DFT results

We ran r2SCAN+rVV10 on stibnite Sb2S3 in Pnma and found that its magnetic moment is 0.00 μB/formula unit.
When Li6PdBr8 in Pmmm, no. 47 is calculated with DFT (r2SCAN), the magnetic moment is 0.00 μB/formula unit.
When LuHfTaO6 in C2/c, no. 15 is calculated with hybrid DFT (HSE06), the magnetic moment is 0.00 μB/formula unit.
We ran DFT (r2SCAN) on Zr2TaTe6 in C2/m, no. 12 and found that its magnetic moment is 0.00 μB/formula unit.
We ran r2SCAN+rVV10 on LiAlHO in P6_3/mmc, no. 194 and found that its magnetic moment is 0.00 μB/formula unit.
When Pb3PdO4 in I4mm, no. 107 is calculated with HSE06+D3, the magnetic moment is 0.00 μB/formula unit.
When Ca7PbNb16O32 in Cm is calculated with r2SCANh, the magnetic moment is 0.00 μB/formula unit.
When LaCoGe2 in R-3m, no. 166 is calculated with DFT (r2SCAN) (remark: the magnetic order is undecided), the magnetic moment is 0.47 μB/formula unit.
We ran DFT (PBEsol) on Mg3In2S6 in C2/m and found that its magnetic moment is 0.00 μB/formula unit.
When RaSi2O5 in C2/c, no. 15 is calculated with DFT (r2SCAN), the magnetic moment is 0.00 μB/formula unit.
When Be3P2 (triberyllium diphosphide) in Ibam, no. 72 is calculated with r2SCANh, the magnetic moment is 0.00 μB/formula unit.
When Sc2MnMoO6 in R3, no. 146 is calculated with DFT (PBEsol) (remark: doubtful; another spin order may be lower), the magnetic moment is 3.0 μB/formula unit.
We ran DFT (PBEsol) on RbCu2Te2 in I4/mmm, no. 139 and found that its magnetic moment is 0.00 μB/formula unit.
We ran DFT (r2SCAN) on Mn2Ni3Ga in P6_3/mmc, no. 194 and found that its magnetic moment is 0.00 μB/formula unit.
When Co8Ni12Al3B6 in Fm-3m, no. 225 is calculated with DFT (PBEsol), the magnetic moment is 0.00 μB/formula unit.
When U3Rh2AuZn3 in P-62m, no. 189 is calculated with DFT (r2SCAN), the magnetic moment is 0.00 μB/formula unit.
When SrCrHO2 in P4/mmm, no. 123 is calculated with DFT (r2SCAN), the magnetic moment is 0.00 μB/formula unit.
We ran DFT (r2SCAN) on Sm2O2Se in P-3m1, no. 164 (remark: other calculations of this phase find no net moment) and found that its magnetic moment is 10.0 μB/formula unit.
We ran DFT (r2SCAN) on MnO (manganese monoxide) in P6_3mc, no. 186 (remark: not the ground state) and found that its magnetic moment is 5.0 μB/formula unit.
When RbK2Mn2O4 in Cmcm is calculated with PBE+U (remark: another spin order may be lower), the magnetic moment is 7.00 μB/formula unit.
We ran DFT (PBEsol) on MoFe2B4 in Immm, no. 71 (remark: other calculations of this phase find no net moment) and found that its magnetic moment is 1.39 μB/formula unit.
When Cu24CoSn4W3S32 in I-42m is calculated with DFT (r2SCAN), the magnetic moment is 0.00 μB/formula unit.
We ran DFT (r2SCAN) on Sr3Y68U2Mo11O144 in P-1 and found that its magnetic moment is 0.00 μB/formula unit.
We ran DFT (r2SCAN) on YCu6O8 in Fm-3m, no. 225 and found that its magnetic moment is 0.93 μB/formula unit.